We ran r²SCAN with HSE06 band edges on Pm incorporated on the Sr sublattice (Pm(Sr)) in hexagonal Sr2(NO3)(OH)3 [P-62m, hexagonal] (remark: further charges may be stable) and found that its number of unpaired electrons outside 4f shells in charge state +1 is 0.00 and its number of unpaired electrons outside 4f shells in charge state 0 is 1.
When Dy incorporated on the Cd sublattice (Dy(Cd)) in tetragonal BeCdSi2P4 [I-4, tetragonal] is calculated with r²SCAN with HSE06 band edges, the number of unpaired electrons outside 4f shells in charge state +1 is 0.00 and the number of unpaired electrons outside 4f shells in charge state 0 is 1.
When Pm incorporated on the Mg sublattice (Pm(Mg)) in orthorhombic MgNb2O6 [Pbcn, orthorhombic] is calculated with r²SCAN with HSE06 band edges (remark: further charges may be stable), the number of unpaired electrons outside 4f shells in charge state +1 is 0.00 and the number of unpaired electrons outside 4f shells in charge state 0 is 1.
When Al incorporated on the Dy sublattice (Al(Dy)) in C-type Dy2O3 (8a site at (0, 0, 0)) is calculated with r²SCAN with HSE06 band edges (remark: further charges may be stable), the number of unpaired electrons outside 4f shells in charge state +3 is 1, the number of unpaired electrons outside 4f shells in charge state +1 is 1 and the number of unpaired electrons outside 4f shells in charge state 0 is 0.00.
When V on Tb's site in Tb3ONSe2 [C2/m] (site 4i at 0.39 0 0.06) is calculated with r²SCAN with HSE06 band edges (remark: further charges may be stable), the number of unpaired electrons outside 4f shells in charge state +2 is 0.00, the number of unpaired electrons outside 4f shells in charge state +1 is 1 and the number of unpaired electrons outside 4f shells in charge state 0 is 2.
We ran r²SCAN+rVV10 with HSE06 band edges on interstitial Tb (Tb(i)) in orthorhombic BaTb2S4 [Pnma, orthorhombic] (remark: further charges may be stable) and found that its number of unpaired electrons outside 4f shells in charge state +3 is 0.00 and its number of unpaired electrons outside 4f shells in charge state +2 is 1.